## C16H11AgF2N3O2P [P-1, No. 2]
r²SCAN+rVV10 results
EFG tensor eigenvalue V_zz for Ag: -20.0 ×10²¹ V/m²
EFG asymmetry parameter η at the Ag site: 0.30
EFG tensor eigenvalue V_zz for P: -10.3 ×10²¹ V/m²
EFG asymmetry parameter η at the P site: 0.46

## C15H13N3O2S [P-1, No. 2]
r²SCAN+rVV10 shifted to the HSE06 gap results
static refractive index n(0): 1.95
optical permittivity ε_opt: 3.80
refractive index at 589 nm: 2.20
birefringence Δn at long wavelengths: 0.555
Δn at 589 nm: 1.037
threshold energy for direct absorption of 1 per micrometer: 2.36 eV

## Y8SiTe4Se3 [R-3m, No. 166]
r²SCAN+rVV10 results
L* (CIELAB colour): 60
CIELAB a*: 2
b*: 4
CIELAB chroma: 4

## CaHfS3 [Pnma], (100) surface, ending in 2 S over Ca, from the bulk band edges
HSE06 results
surface ionization energy: 6.64 eV

## MgNi5 [Cmmm]
r²SCAN results
shear modulus of elasticity: 82.4 GPa
Young's modulus: 212 GPa
Poisson ratio (ν): 0.28
crystal density: 7.76 g/cc
bulk modulus B: 164 GPa
universal anisotropy: 1.1

## Ra2EuTeO6 [Fm-3m, No. 225]
r²SCAN results
average QTAIM atomic volume of Ra: 26.7 Å^3
average QTAIM atomic volume of Eu: 16.2 Å^3
average QTAIM atomic volume of Te: 8.9 Å^3
average QTAIM atomic volume of O: 14.3 Å^3

## fluoborite (Mg3(BO3)F3), vacancy on the oxygen sublattice
r²SCAN with HSE06 band edges results
remark: further charges may be stable
zero-phonon line (ZPL) for hole capture at q = 0: 3.95 eV
Franck–Condon shift for hole capture at charge 0: 1.87 eV
avg. phonon energy (h⁺ capture at q = 0): 85 meV
lower bound on the Huang–Rhys factor S for hole capture in charge state 0: 21.9
classical barrier height E_b for nonradiative h⁺ capture at q = 0: 0.58 eV
peak emission energy E_em for hole capture at charge 0 (if radiative): 2.08 eV

## CuRhO2 [P63/mmc, No. 194]
r²SCAN + spin-orbit coupling results
spin-orbit-induced spin splitting in the valence band: 0.00 meV
k-linear spin-splitting coefficient of the valence band: 0.00 eV Å
spin-orbit-induced spin splitting in the conduction band: 0.00 meV
spin-splitting strength α in the conduction band: 0.00 eV Å

## C20H14N4O4 [P-1]
r²SCAN+rVV10 results
bulk modulus: 14 GPa

## V2Mn3Si [Cmmm]
r²SCAN results
reflectivity (450 nm): 51 %
reflectivity (550 nm): 49 %
reflectivity (633 nm): 51 %
reflectivity (650 nm): 51 %

## SbNS2F6 [C2/m, No. 12]
r²SCAN+rVV10 shifted to the HSE06 gap results
static refractive index n(0): 1.90
optical permittivity ε_opt: 3.61
refractive index at 589 nm: 2.06
birefringence Δn at long wavelengths: 0.967
Δn at 589 nm: 1.290
threshold energy for direct absorption of 1 per micrometer: 3.45 eV

## Ca(OH)I [C2/m, No. 12]
r²SCAN+rVV10 results
elastic tensor component C44: 6.7 GPa
elastic tensor component C55: 14.0 GPa
elastic tensor component C66: 14.5 GPa
elastic tensor component C15: 0.6 GPa
elastic tensor component C25: 1.7 GPa
elastic tensor component C35: 2.0 GPa

## lithium hydride [R3m, No. 160], biaxially strained by -4.5% in the (0001) plane, cell otherwise fixed
rev-vdW-DF2 results
ΔE vs. the undeformed cell: 12.61 meV atom⁻¹
average in-plane stress (σ_xx + σ_yy)/2 (tensile > 0): -5.902 GPa

## DyZn12 [I4/mmm]
r²SCAN results
average interband contribution to Im(ε) in the 800–2500 nm range: 43

## Li4Sr3Sb4 [Immm]
r²SCAN+rVV10 results
bulk modulus: 38 GPa

## orthorhombic calcium zirconate [Pnma, No. 62]
HSE06 results
maximum directional lattice thermal conductivity κ_lat at T = 300 K (BTE with HSE06 force constants): 4.64 W m-1 K-1

## Pb2SiO4 [P-1]
r²SCAN results
calculated energy gap: 3.02 eV

## orthorhombic Tl-2201 [Cmce, No. 64]
r²SCAN+U results
shortest Cu–O distance: 1.94 Å
shortest Tl–O distance: 1.99 Å
shortest Ba–O distance: 2.71 Å

## PtAu3Ga2 [Cmc21, No. 36]
r²SCAN results
interband part of Im ε(ω) at a photon energy of 3 eV: 11
interband part of Im ε(ω) at a photon energy of 5 eV: 6.3

## orthorhombic rhodium silicide
r²SCAN results
calculated energy gap: 0.00 eV

## SrMgBiI [P-3m1, No. 164]
HSE06 results
calculated energy gap: 1.87 eV

## Zr3Pt4Sb4 [I-42m], neutral Zr vacancy (site 1 of 2), 33-atom cell, from the pure elements
PET-OMat-S (machine-learned potential) results
ΔE_f: 3.33 eV

## Ba2ZnV2O8 [P21/c, No. 14]
r²SCAN results
effective mass of electrons at an angle of 3° to the normal of the ab plane: 2.2 m_e
effective mass of electrons at an angle of 3° to the crystallographic a axis: 7.8 m_e

## Y3AsTe3 [P63/m, No. 176]
r²SCAN+rVV10 results
Y 4d orbital occupancy per atom: 1.8
As 4s orbital occupancy per atom: 1.6
occupied As 4s band center relative to the valence band maximum: -10.20 eV
As 4p orbital occupancy per atom: 4.1
occupied As 4p band center relative to the valence band maximum: -2.11 eV
Te 5s orbital occupancy per atom: 1.7